Calculated properties

NaAlSe2 (space group I-42d) was studied in PBEsol, where its formation energy per atom equals -1.01 eV per atom.